Calculated properties

With r2SCAN, we obtain for trigonal BaCaPd2As2 (P-3m1) an imaginary part of the interband dielectric function at 0.5 eV of 5.7, an imaginary part of the interband dielectric function at 0.75 eV of 12, an imaginary part of the interband dielectric function at 1 eV of 20, an imaginary part of the interband dielectric function at 1.25 eV of 5.0, an imaginary part of the interband dielectric function at 1.5 eV of 5.2 and an imaginary part of the interband dielectric function at 2 eV of 6.9.
With HSE06 + spin-orbit coupling, we obtain for holes in monoclinic BaRh2Si9 (C2/c) a thermopower S with 1e+18 carriers/cm³ at 600 K of 180 uV/K, a thermopower S with 1e+19 carriers/cm³ at 600 K of 367 uV/K, a thermopower S with 1e+20 carriers/cm³ at 600 K of 250 uV/K and a thermopower S with 1e+21 carriers/cm³ at 600 K of 92 uV/K.
With r2SCAN, we obtain for orthorhombic AuSn5 (Cmmm) a ρλ product along the least favorable axis of 11.8 ×10⁻¹⁶ Ω m².
Calculations on SrCoN3 (C2/m) with r2SCAN yield a shear modulus G of 15.5 GPa, a Young's modulus (Y) of 42.4 GPa, a transverse contraction ratio of 0.37, a density of 3.77 g/cm^3, a K of 48.4 GPa and a universal elastic anisotropy (AU) of 3.5.
Calculations on Hf21.9Y10Al3.3La1.9O55.3N7.5 glass with r2SCAN with HSE06's shift (remark: a learned potential made the glass) yield a calculated Tauc-plot optical bandgap of 4.272 eV and a refractive index at 633 nm of 2.097.
Calculations on orthorhombic Sc3GeN (Cmcm) with r2SCAN yield a plasma energy ħω_p along a of 5.2 eV, a plasma frequency along the b axis of 2.2 eV and a plasma energy along the c axis of 1.4 eV.
With PBEsol, we obtain for LaZnGa2Al4 (P4/mmm) a K0 of 78 GPa.
Calculations on orthorhombic Co2Sn3Pb (Fmm2) (under 8 GPa) with MS0 yield an electronic DOS in a window of about ±0.2 eV centered on the Fermi energy of 0.385 states/eV per atom.
With HSE06, we obtain for cubic Fr2ZnF6 (Fm-3m) a largest unsigned sphere-projected magnetic moment among zinc sites of 0.42 μ_B and a largest unsigned sphere-projected magnetic moment among fluorine sites of 0.26 μ_B.
With r2SCAN, we obtain for tetragonal NbRhPt2 (P4/mmm) a principal EFG component Vzz at the Nb site of -0.28 ×10²¹ V/m², a Nb-site field-gradient asymmetry parameter of 0.00, a magnitude of the Nb quadrupole coupling constant of 2.17 MHz, a highest ν_NQR(Nb) of 0.361 MHz, a principal EFG component Vzz at the Rh site of -3.83 ×10²¹ V/m² and a Rh-site field-gradient asymmetry parameter of 0.00.
Calculations on CaLaZnGe (F-43m) with r2SCAN yield an imaginary part of the interband dielectric function at 3 eV of 11 and an imaginary part of the interband dielectric function at 5 eV of 5.3.
Calculations on orthorhombic Cu2CoO3 (Pmmn) with r2SCAN+U and HSE06 yield a high-frequency relative permittivity of 5.38, an ionic dielectric constant ε_ion of 5.35, a real part of the refractive index of 2.32, a birefringence Δn of 0.403, a sub-bandgap reflectance of 0.158 and an electronic polarisability of 8.62 Å³ per formula unit.
Calculations on orthorhombic Sr3Mg2Al9 (Immm) with r2SCAN yield a L* value of 83, a CIELAB a* of -1, a CIE 1976 b* coordinate of -3 and a C* of 3.
Calculations on hexagonal Hf6Sb2As (P-62m) with r2SCAN yield a density of states at the Fermi energy including spin-orbit interaction of 0.84 per eV per atom.
With r2SCAN+rVV10, we obtain for KTlRuO4 (P-1) an average QTAIM atomic volume of K of 18.1 Å^3, an average QTAIM atomic volume of Tl of 26.6 Å^3, an average QTAIM atomic volume of Ru of 11.3 Å^3 and an average QTAIM atomic volume of O of 14.8 Å^3.
Calculations on orthorhombic CuAlSnSe4 (Imma) with HSE06 yield a calculated minimum direct energy gap of 0.938 eV.
With r2SCAN + spin-orbit coupling, we obtain for rhombohedral CuGaTe2 (copper gallium telluride) (R3m) (remark: The undoped crystal's own electrons and holes change the coefficient by 10 μV/K or more up to 10²⁰ per cm³ at 300 K, up to 10²¹ at 600 K and up to 10²¹ at 900 K, and the second set's often at heavier doping and lower temperature too. Those values, of which some even have their sign reversed, hang on the overlap, and on giving electrons and holes the same relaxation time. r2SCAN can close a real gap. HSE06 gives these bands no gap) an undoped thermopower S at room temperature with relaxation time inversely proportional to the DOS of -32 uV/K, an undoped thermopower S at 600 K with relaxation time inversely proportional to the DOS of -38 uV/K and an undoped thermopower S at 900 K with relaxation time inversely proportional to the DOS of -41 uV/K.
Calculations on orthorhombic Pr3MoO7 (P212121) with r2SCAN+U yield a density of states effective mass for electrons of 8.0 m_0, an effective density of states in the conduction band at room temperature of 5.7e+20 cm^-3, a separation between the lowest conduction band and the next one of the same spin of 0.00 eV, an effective mass of a hole (m*h) of 7.4 m_0, a density-of-states mass md* for holes of 9.1 m_0 and an effective density of states in the valence band at room temperature of 6.9e+20 cm^-3.
With r2SCAN, from the optical spectrum, we obtain for rhombohedral Cu7S3Cl4 (R3) a conduction-electron plasma energy of 2.06 eV.
Calculations on tetragonal NaAgC2 (P4/mmm) with r2SCAN yield an Ag 4d PDOS per atom integrated over occupied states of 9.7, a mean energy of the filled silver 4d states measured from the valence band edge of -3.42 eV, a C 2p PDOS per atom integrated over occupied states of 3.3 and a mean energy of the filled carbon 2p states measured from the valence band edge of -3.01 eV.
Calculations on H in an interstitial position (H_i) in cubic Er2MgSe4 (Fd-3m) with r2SCAN+rVV10 with HSE06 band edges (remark: 4f levels left out) yield a (+/−) thermodynamic transition level above the valence band edge of 1.37 eV and a (+/−) thermodynamic transition level below the conduction band edge of 0.81 eV.
With r2SCAN+rVV10, we obtain for triclinic C28H20N6 (P-1) an average QTAIM atomic volume of C of 9.9 Å^3, an average QTAIM atomic volume of H of 6.3 Å^3 and an average QTAIM atomic volume of N of 22.0 Å^3.
With HSE06, we obtain for orthorhombic FeRh2IrO8 (Cmmm) a calculated energy gap of 0.0 eV.
Calculations on the complex formed by substitutional Cl on the O site and substitutional N on the O site (ClO–NO) in monoclinic zirconia (P21/c) with PBE0 (remark: Cl_O–N_O(+5) may not be converged) yield a metastable (5+/4+) thermodynamic transition level above the valence band edge of 1.83 eV.
Calculations on KCa2La2Fe2TiSbO12 (P-1) with r2SCAN yield a K0 of 72 GPa.
Calculations on Ni2VO3(PO4) (Cm) with r2SCAN+U and HSE06 yield an elastic constant C44 of 85.9 GPa, an elastic constant C55 of 65.0 GPa, an elastic constant C66 of 48.2 GPa, an elastic constant C15 of 6.8 GPa, an elastic constant C25 of 18.5 GPa and an elastic constant C35 of 5.4 GPa.
Calculations on monoclinic ZnMnP2O7 (P21/c) with r2SCAN+U yield a maximum phonon wavenumber of 1234 1/cm, a maximum longitudinal phonon frequency at the Gamma point of 1233 1/cm, a DOS-weighted average phonon frequency ωav of 480 1/cm, a Debye temperature from the mean phonon frequency of 921 K, a maximum phonon gap of 197 1/cm and a zero-point vibrational energy of 89.3 meV atom⁻¹.
Calculations on monoclinic AgH3NI (P21/m) with r2SCAN yield a static dielectric constant ε0 of 7.
With r2SCAN, we obtain for rhombohedral ScZr2Ru4Al (R-3m) a plasma frequency of 4.17 eV, an RMS Fermi velocity of 4.80 ×10⁵ m/s, a λ × ρ0 of 14.9 ×10⁻¹⁶ Ω m², an ωp,min of 4.09 eV, a largest principal value of ωp of 4.34 eV and a resistivity scaling figure of merit ρλ for the best axis of 13.9 ×10⁻¹⁶ Ω m².
Calculations on orthorhombic iron disilicide with r2SCAN+rVV10 yield a calculated minimum vertical gap between the valence and conduction bands of 1.04 eV. In the lab, it shows a smallest direct gap of 0.85 eV (β).
Calculations on monoclinic CuOsBr6 (C2/m) with r2SCAN+rVV10 yield a net spin moment of 0.0 μB per atom.
With r2SCAN, we obtain for the (110) surface of cubic Sc6In2O (Fm-3m) a surface energy per unit area of 1.3 J/m^2.